Computed values

Within DD-RSH-CAM, H_i in Hf2ON2 (space group P1) is found to have a trap level E_t − E_v (-1/+1) of 2.48 eV and a trap depth E_c − E_t (-1/+1) of 1.07 eV.
Within HSE, Hf_Sc in Sc2S3 (space group Fddd) (Wyckoff position 16g (0.12, 0.12, 0.04)) (remark: further charges may be stable) is found to have a trap level E_t − E_v (0/+1) of 1.97 eV and a trap depth E_c − E_t (0/+1) of 0.02 eV.
Interstitial Sr in SrB2O4 (space group Pbcn) was studied in HSE (remark: further charges may be stable), where its trap level E_t − E_v (+1/+2) equals 5.22 eV, its trap depth E_c − E_t (+1/+2) equals 1.61 eV, its trap level E_t − E_v (0/+1) equals 5.43 eV and its trap depth E_c − E_t (0/+1) equals 1.41 eV.
Within DD-RSH-CAM, Nd_Te in K2TeO3 (space group P-3) (remark: 4f levels left out) is found to have a trap level E_t − E_v (0/+1) of 3.74 eV, a trap depth E_c − E_t (0/+1) of 3.06 eV, a trap level E_t − E_v (-1/0) of 4.21 eV and a trap depth E_c − E_t (-1/0) of 2.59 eV.
Al on Ge's site in orthorhombic ZnGeN2 (space group Pna21) was studied in HSE (remark: further charges may be stable), where its trap level E_t − E_v (-1/0) equals 0.19 eV and its trap depth E_c − E_t (-1/0) equals 3.06 eV.
Interstitial H in CuAsO4 (space group C2/m) was studied in HSE, where its trap level E_t − E_v (0/+1) equals 1.16 eV and its trap depth E_c − E_t (0/+1) equals 0.99 eV.
K_Ba in BaY2O4 (space group Pnma) was studied in DD-RSH-CAM (remark: further charges may be stable), where its trap level E_t − E_v (-1/+1) equals 1.61 eV and its trap depth E_c − E_t (-1/+1) equals 4.56 eV.
Within r2SCAN+rVV10 with HSE06 band edges, interstitial H in K3BAs2 (space group C2/c) is found to have a trap level E_t − E_v (0/+1) of 0.54 eV, a trap depth E_c − E_t (0/+1) of 1.56 eV, a trap level E_t − E_v (-1/0) of 0.88 eV and a trap depth E_c − E_t (-1/0) of 1.23 eV.
S_O in V2O3(SeO3)2 (space group P21/c) (crystallographic site 4e, x/a = 0.06, y/b = 0.54, z/c = 0.84) was studied in HSE (remark: further charges may be stable), where its trap level E_t − E_v (+2/+4) equals 1.64 eV, its trap depth E_c − E_t (+2/+4) equals 1.67 eV, its trap level E_t − E_v (0/+2) equals 1.78 eV and its trap depth E_c − E_t (0/+2) equals 1.53 eV.
Interstitial C in amorphous HfSiO4 (mean over sites) was studied in HSE (remark: this method failed its lab check; a learned potential made the glass), where its trap level E_t − E_v (-1/0) equals 3.88 eV, its trap depth E_c − E_t (-1/0) equals 2.06 eV, its trap level E_t − E_v (-2/-1) equals 3.98 eV, its trap depth E_c − E_t (-2/-1) equals 1.96 eV, its trap level E_t − E_v (-3/-2) equals 4.97 eV and its trap depth E_c − E_t (-3/-2) equals 0.96 eV.
Within PBE0, the Ga_Sn–N_O complex in rutile SnO2 (remark: Ga_Sn–N_O(+4) may not be converged; Ga_Sn–N_O(+3) has rearranged away from the named sites) is found to have a trap level E_t − E_v (+3/+4) of 1.66 eV.
Within HSE, V_O in monoclinic ZrO2 (space group P21/c) (remark: at or just beyond a band edge in HSE06) is found to have a trap level E_t − E_v (-2/-1) of 5.28 eV and a trap depth E_c − E_t (-2/-1) of -0.07 eV.
O vacancy in BaZn3V2O8(OH)2 (space group R-3m) (site 18h at 0.16 0.84 0.56) was studied in r2SCAN with HSE06 band edges (remark: further charges may be stable; By its imaginary polar vibration the perfect crystal would distort at 0 K, and these numbers are for the undistorted form), where its trap level E_t − E_v (+1/+2) equals 3.07 eV and its trap depth E_c − E_t (+1/+2) equals 1.59 eV.
Within r²SCAN, Si on As's site next to a vacancy of As in cubic BAs (space group F-43m) (remark: Si_As–v_As(+1) can rearrange into a lower defect; Si_As–v_As(0) can rearrange into a lower defect; at or just beyond a band edge in HSE06) is found to have a trap level E_t − E_v (0/+1) of -0.35 eV.
V_Ag in AgIn2PSe2 (space group I-4m2) was studied in DD-RSH-CAM, where its trap level E_t − E_v (0/+1) equals 0.02 eV, its trap depth E_c − E_t (0/+1) equals 1.09 eV, its trap level E_t − E_v (-1/0) equals 0.06 eV and its trap depth E_c − E_t (-1/0) equals 1.05 eV.
V_O in Ca2Ge7O16 (space group P-4b2) (lattice site 8i, frac. coords [0.0, 0.38, 0.25]) was studied in DD-RSH-CAM (remark: further charges may be stable), where its trap level E_t − E_v (0/+2) equals 4.54 eV and its trap depth E_c − E_t (0/+2) equals 2.80 eV.
Within r2SCAN with HSE06 band edges, B_Si in zincblende Ge0.5Si0.5 (space group F-43m) is found to have a trap level E_t − E_v (-1/0) of 0.03 eV and a trap depth E_c − E_t (-1/0) of 1.07 eV.
Within DD-RSH-CAM, interstitial Hf in Ca6HfO8 (space group Fm-3m) (remark: further charges may be stable) is found to have a trap level E_t − E_v (+3/+4) of 5.31 eV, a trap depth E_c − E_t (+3/+4) of 2.46 eV, a trap level E_t − E_v (0/+1) of 6.02 eV and a trap depth E_c − E_t (0/+1) of 1.75 eV.
Li_Ca in SrCa5S6 (space group C2/m) (Wyckoff position 4g (0, 0.33, 0)) was studied in r2SCAN with HSE06 band edges, where its trap level E_t − E_v (-1/0) equals 0.46 eV and its trap depth E_c − E_t (-1/0) equals 2.96 eV.
Within r2SCAN with HSE06 band edges, H_i in Na2MgSi5O12 (space group P2/c) is found to have a trap level E_t − E_v (-1/+1) of 4.74 eV and a trap depth E_c − E_t (-1/+1) of 2.27 eV.
Ge vacancy in ZrGeO4 (space group I41/a) was studied in HSE (remark: further charges may be stable), where its trap level E_t − E_v (0/+2) equals 1.77 eV, its trap depth E_c − E_t (0/+2) equals 4.01 eV, its trap level E_t − E_v (-1/0) equals 2.16 eV, its trap depth E_c − E_t (-1/0) equals 3.62 eV, its trap level E_t − E_v (-2/-1) equals 2.36 eV and its trap depth E_c − E_t (-2/-1) equals 3.41 eV.
V_O in zinkosite (ZnSO4) (Wyckoff position 8d at (0.12, 0.07, 0.33)) was studied in HSE (remark: further charges may be stable; By its imaginary polar vibration the perfect crystal would distort at 0 K, and these numbers are for the undistorted form), where its trap level E_t − E_v (0/+2) equals 2.19 eV and its trap depth E_c − E_t (0/+2) equals 4.04 eV.
Bi_La in LaBiO4 (space group C2/c) was studied in HSE (remark: further charges may be stable), where its trap level E_t − E_v (+1/+2) equals 0.79 eV, its trap depth E_c − E_t (+1/+2) equals 1.66 eV, its trap level E_t − E_v (0/+1) equals 0.88 eV and its trap depth E_c − E_t (0/+1) equals 1.57 eV.
Mg_In in ordered InAs0.5P0.5 (space group P-4m2) was studied in DD-RSH-CAM, where its trap level E_t − E_v (-1/0) equals 0.02 eV and its trap depth E_c − E_t (-1/0) equals 0.90 eV.